Task: estimate the revPBE result for the Cd-Al compound CdAl (space group No. 227).
Answer: volume of the conventional unit cell 338.6 Å³ and number of atoms in the cell 16

Task: estimate the MACE-MPA-0 (machine-learned potential) result for the Be-Hf-Co compound Be₂HfCo (space group No. 225).
Answer: volume of the conventional unit cell 192.2 Å³ and number of formula units Z 4

Task: estimate the GGA-PBE result for the strontium lanthanum indium nitride Sr₂La₇In₃N₃ (space group No. 65).
Answer: volume of the conventional unit cell 832.5 Å³ and number of formula units Z 2

Task: estimate the HSE result for Zr₆C₃O₂ (space group No. 12).
Answer: volume of the conventional unit cell (Z = 2) 299.0 Å³ and volume per atom 13.59 Å³